| crystal | symmetry | method | result |
|---|---|---|---|
| AgPdIn2Te4 | I-42m | r2SCAN+rVV10 | volume of the unit cell (Z = 2) 513.6 Å³ |
| K2TaNbO6 | R3m | MACE-MPA-0 (machine-learned potential) | volume of the unit cell (hexagonal axes) 402.2 Å³; number of formula units Z 3 |
| HfN | #71 | DFT-PBE | volume of the unit cell 46.61 Å³; number of atoms in the cell 4; volume per atom 11.65 Å³ |
| TiMn12 | #115 | DFT-r2SCAN | volume of the unit cell (26 atoms) 388.2 Å³; volume per atom 14.93 Å³ |
| Rb3AuCl2 | P63/mcm | r2SCAN+rVV10 | volume of the unit cell 438.6 Å³; number of atoms in the cell 12; volume per atom 36.55 Å³ |
| AlBr3 | #12 | PET-OMAD-S+D3(BJ) (machine-learned potential) | volume of the unit cell (Z = 4) 404.3 Å³ |
| ordered K0.5Rb0.5SeO4F | #1 | DFT-HSE06 | volume of the unit cell (14 atoms) 247.2 Å³ |
| MnZnCoGaN | #47 | DFT-PBE | volume of the unit cell (5 atoms) 60.67 Å³; volume per atom 12.13 Å³ |
| LuFeNi4 | #187 | DFT-r2SCAN | volume of the unit cell 79.86 Å³; number of atoms in the cell 6 |
| Ag5PdAl | P1 | MACE-MPA-0 (machine-learned potential) | volume of the unit cell (7 atoms) 120.0 Å³; volume per atom 17.15 Å³ |
| RbCa23BiZr3O32 | #42 | r2SCAN0 | volume of the unit cell 3518 Å³; number of atoms in the cell 240 |
| Sn2Ge2S3Se | #8 | DFT-PBEsol | volume of the unit cell 358.1 Å³; number of formula units Z 2 |
| La3Mg4Cd4 | #166 | DFT-r2SCAN | volume of the unit cell (hexagonal axes, 33 atoms) 882.8 Å³ |
| Ni3Cd4 | #139 | PET-OMat-S (machine-learned potential) | volume of the unit cell (Z = 2) 226.0 Å³; volume per atom 16.15 Å³ |
| CuZnGaSe3 | #8 | DFT-PBEsol | volume of the unit cell 261.5 Å³; number of atoms in the cell 12 |
| ordered AlI1.5Br1.5 | #157 | rev-vdW-DF2 | volume of the unit cell 254.1 Å³; number of atoms in the cell 8; volume per atom 31.76 Å³ |
| NaBiPb2O6 | #99 | DFT-PBE | volume of the unit cell 168.2 Å³; number of formula units Z 1; volume per atom 16.82 Å³ |
| La2EuCaMg2 | #139 | DFT-r2SCAN | volume of the unit cell (Z = 4) 847.0 Å³ |
| In3AlN4 | P3m1 | GFN1-xTB (tight binding) | volume of the unit cell 129.0 Å³; number of atoms in the cell 8 |
| SrRhGa3 | I4mm | DFT-r2SCAN | volume of the unit cell (10 atoms) 201.9 Å³; volume per atom 20.19 Å³ |
| BaCuP | #194 | PET-MAD-S 1.6 (machine-learned potential) | volume of the unit cell (Z = 2) 139.7 Å³ |
| BaScS2 | #166 | DFT-r2SCAN | volume of the unit cell (hexagonal axes) 284.2 Å³; number of formula units Z 3; volume per atom 23.68 Å³ |
| Ti3Co5Al4 | Pmm2 | DFT-PBEsol | volume of the unit cell 152.1 Å³; number of atoms in the cell 12 |
| TaNbV2O10 | #38 | DFT-PBE | volume of the unit cell 444.5 Å³; number of formula units Z 2; volume per atom 15.88 Å³ |